DFT results

AlTiBO5 in P2_1/c / r2SCAN+U, quasi-harmonic to first order / mean linear thermal expansivity α (r2SCAN+U, T = 300 K) 4.8 ppm/°C / average linear CTE (300–1000 K, r2SCAN+U) 6.6 ppm/°C / average Grüneisen parameter at 300 K (r2SCAN+U) 0.98 / r2SCAN+U thermal pressure coefficient at 300 K 2.72 MPa/K